Computed values

- Tl2Cr2GeTe6 (C2/m): HSE06 theoretical E_g 0.00 eV
- Y4InGaO (Cmcm): r2SCAN In-site V_zz -3.63 ×10²¹ V/m², EFG asymmetry parameter η at the In site 0.46, absolute value of eQV_zz/h at the indium nucleus 67.8 MHz, highest nuclear quadrupole resonance frequency of indium 11.1 MHz, Ga-site V_zz -3.20 ×10²¹ V/m², EFG asymmetry parameter η at the Ga site 0.43
- Ga3PSb2 (I-4m2), at 1 GPa: PBEsol wavenumber of the lowest-lying optical phonon at the Brillouin zone centre (negative if imaginary) 45.81 cm-1, mean κ_lat (T = 300 K) 16.47 W m-1 K-1, lattice thermal conductivity perpendicular to the c axis at 300 K 17.89 W m-1 K-1, isotopically pure lattice thermal conductivity κ_pure at 300 K, averaged over x, y and z 16.81 W m-1 K-1
- Bi3O4F (C2/c): r2SCAN average QTAIM atomic volume of Bi 21.1 Å3, average QTAIM atomic volume of O 15.0 Å3, average QTAIM atomic volume of F 17.6 Å3
- RbNaNb2Se4 (P63/mmc), carriers: electrons: HSE06 with spin-orbit coupling where it matters, over all directions electron effective mass 0.91 mₑ
- BaGaUO5 (C2/c): r2SCAN+U absolute value of eQV_zz/h at the gallium nucleus 8.21 MHz, highest nuclear quadrupole resonance frequency of gallium 4.38 MHz
- SiPH6F (R3m): HSE06+BSE lowest direct exciton binding energy 1.243 eV, E_X (lowest bright state) 5.245 eV, n_BSE(589 nm) 1.739
- MnRh2In (P4/mmm), neutral Mn-on-In antisite, under -1% of biaxial strain in the (001) plane, 32-atom cell, from the pure elements: MACE-MPA-0 (machine-learned potential) ΔE_f 0.29 eV
- PtC10N2H10Cl2 (P-1): r2SCAN+rVV10 nearest-neighbour bond length d(H–C) 1.08 Å, nearest-neighbour bond length d(N–C) 1.34 Å, nearest-neighbour bond length d(N–Pt) 2.01 Å, nearest-neighbour bond length d(Pt–Cl) 2.31 Å
- Mn6O11F (P1): r2SCAN+U nearest-neighbour bond length d(Mn–O) 1.81 Å, nearest-neighbour bond length d(Mn–F) 1.94 Å
- PtV2Te3 (R-3c): r2SCAN+rVV10 largest site-resolved magnetic moment 2.45 μ_B, magnetisation μ_0M 0.00 T, absolute spin polarisation at the Fermi level 0.00 %, magnetic energy difference ΔE = E_other − E_FM (lowest-energy other order) -63 meV per magnetic atom
- La2MgZnTe5 (Cmc2_1), Li_Zn defect: HSE06 (0/-) CTL above the VBM 0.02 eV, (0/-) CTL below the CBM 1.36 eV
- C5FeO5 (C2/c): LAK (remark: doubtful) hole effective mass (harmonic mean over directions) 6.598 mₑ
- FrPuF6 (R-3): r2SCAN energy above the convex hull 0.0 meV/atom, ρ_calc 6.01 g/cm³, spin-orbit-corrected formation energy per atom -3.448 eV atom⁻¹
- Ti3Ag (P4/nmm): r2SCAN ħω_p (intraband, unscreened) 3.59 eV, smallest eigenvalue of the unscreened plasma frequency tensor 2.82 eV, position of the lowest plasmon resonance 11.35 eV, −ε_1/ε_2 at 633 nm 0.30, opaque-surface solar absorptance α_sol 38 %, fraction of daylight transmitted by a 10-nm-thick film 23 %
- Mn2Ti3Sn(PO4)6 (R3): r2SCAN+U net magnetic moment μ 0.00 μ_B/atom